Calculated properties

CoRu7 [No. 187] / r²SCAN / atomic volume 13.2 A^3/atom